| compound | symmetry | system | functional | remark | ΔE vs. ferromagnetic start [meV per Cr atom] |
|---|---|---|---|---|---|
| Sr$_2$Cr$_2$O$_5$ | Pmmm | ferromagnetic (001) sheets with alternating magnetization | r2SCAN meta-GGA | doubtful: the run may have ended in a false, metastable or unconverged electronic or spin state | -100.2 |